{"compound": "CuGaTeS", "space_group": "Cc", "method": "DFT (r2SCAN)", "remark": "signs depend on the cell's orientation", "purely electronic Pockels coefficient r23 [pm/V]": -3.49, "purely electronic Pockels coefficient r42 [pm/V]": -3.39, "purely electronic Pockels coefficient r51 [pm/V]": 3.16, "purely electronic Pockels coefficient r13 [pm/V]": 3.27, "purely electronic Pockels coefficient r53 [pm/V]": 1.68, "purely electronic Pockels coefficient r31 [pm/V]": 1.68}
{"compound": "Tb3WO6(BO3)", "space_group": "P63", "method": "DFT (r2SCAN)", "remark": "signs depend on the cell's orientation", "purely electronic Pockels coefficient r33 [pm/V]": 0.24, "purely electronic Pockels coefficient r13 [pm/V]": -0.05, "purely electronic Pockels coefficient r41 [pm/V]": 0.00, "purely electronic Pockels coefficient r51 [pm/V]": -0.05}
{"compound": "Al₄ZnCa₃O₁₀", "space_group": "Pca2₁, orthorhombic", "method": "DFT (r2SCAN)", "remark": "signs depend on the cell's orientation", "purely electronic Pockels coefficient r33 [pm/V]": 0.01, "purely electronic Pockels coefficient r51 [pm/V]": -0.01, "purely electronic Pockels coefficient r13 [pm/V]": -0.01, "purely electronic Pockels coefficient r23 [pm/V]": -0.04, "purely electronic Pockels coefficient r42 [pm/V]": -0.04}
{"compound": "Li2BeSiO4", "space_group": "Pc", "method": "DFT (r2SCAN)", "remark": "signs depend on the cell's orientation", "purely electronic Pockels coefficient r11 [pm/V]": 0.27, "purely electronic Pockels coefficient r31 [pm/V]": 0.00, "purely electronic Pockels coefficient r21 [pm/V]": 0.01, "purely electronic Pockels coefficient r53 [pm/V]": 0.00, "purely electronic Pockels coefficient r62 [pm/V]": 0.01, "purely electronic Pockels coefficient r51 [pm/V]": -0.08}
{"compound": "CsLiSO₃·2H₂O", "space_group": "Cm, monoclinic", "method": "DFT (r2SCAN)", "remark": "signs depend on the cell's orientation", "purely electronic Pockels coefficient r11 [pm/V]": 0.85, "purely electronic Pockels coefficient r21 [pm/V]": -0.64, "purely electronic Pockels coefficient r23 [pm/V]": -0.42, "purely electronic Pockels coefficient r62 [pm/V]": -0.65, "purely electronic Pockels coefficient r33 [pm/V]": -0.02, "purely electronic Pockels coefficient r42 [pm/V]": -0.44}
{"compound": "InSc₃S₆", "space_group": "R3, rhombohedral", "method": "DFT (r2SCAN)", "remark": "signs depend on the cell's orientation", "purely electronic Pockels coefficient r33 [pm/V]": 0.63, "purely electronic Pockels coefficient r51 [pm/V]": 0.12, "purely electronic Pockels coefficient r22 [pm/V]": -0.63, "purely electronic Pockels coefficient r11 [pm/V]": -0.05, "purely electronic Pockels coefficient r41 [pm/V]": 0.00, "purely electronic Pockels coefficient r13 [pm/V]": 0.12}
{"compound": "Tm(HCO2)3", "space_group": "R3m", "method": "DFT (r2SCAN)", "remark": "signs depend on the cell's orientation", "purely electronic Pockels coefficient r22 [pm/V]": -0.84, "purely electronic Pockels coefficient r51 [pm/V]": 0.14, "purely electronic Pockels coefficient r33 [pm/V]": 0.26, "purely electronic Pockels coefficient r13 [pm/V]": 0.14}
{"compound": "RhGaCa₂O₅", "space_group": "Cmc2₁, orthorhombic", "method": "DFT (r2SCAN)", "remark": "signs depend on the cell's orientation", "purely electronic Pockels coefficient r33 [pm/V]": -0.55, "purely electronic Pockels coefficient r42 [pm/V]": -0.46, "purely electronic Pockels coefficient r51 [pm/V]": 0.39, "purely electronic Pockels coefficient r13 [pm/V]": 0.29, "purely electronic Pockels coefficient r23 [pm/V]": -0.38}
{"compound": "MgAg₂GeO₄", "space_group": "I-4, tetragonal", "method": "DFT (r2SCAN)", "remark": "signs depend on the cell's orientation", "purely electronic Pockels coefficient r63 [pm/V]": 6.41, "purely electronic Pockels coefficient r41 [pm/V]": 6.72, "purely electronic Pockels coefficient r13 [pm/V]": -0.18, "purely electronic Pockels coefficient r51 [pm/V]": -0.18}
{"compound": "NbOBr3", "space_group": "P-421m", "method": "r2SCAN and r2SCAN+rVV10", "remark": "signs depend on the cell's orientation", "purely electronic Pockels coefficient r63 [pm/V]": -0.04, "purely electronic Pockels coefficient r41 [pm/V]": -0.04}
{"compound": "8H-SiC", "space_group": "P6₃mc, hexagonal", "method": "DFT (r2SCAN)", "remark": "signs depend on the cell's orientation", "purely electronic Pockels coefficient r33 [pm/V]": -1.00, "purely electronic Pockels coefficient r13 [pm/V]": 0.53, "purely electronic Pockels coefficient r51 [pm/V]": 0.52}
{"compound": "CuLuS₂", "space_group": "P3m1, trigonal", "method": "DFT (r2SCAN)", "remark": "signs depend on the cell's orientation", "purely electronic Pockels coefficient r33 [pm/V]": 3.33, "purely electronic Pockels coefficient r22 [pm/V]": -0.16, "purely electronic Pockels coefficient r51 [pm/V]": -0.65, "purely electronic Pockels coefficient r13 [pm/V]": -0.63}